First-principles data

Al2Se3 (space group Cc, No. 9), Si on the Al site (Si_Al), site 4a at 0.16 0.4 0.49
functional: r2SCAN with HSE06 band edges
zero-phonon line for hole capture in charge state -1: 1.55 eV
reorganisation energy λ for hole capture by a centre of charge -1: 0.78 eV
luminescence peak if a centre of charge -1 captures a hole radiatively: 0.77 eV
emission FWHM at 300 K for hole capture in charge state -1: 0.49 eV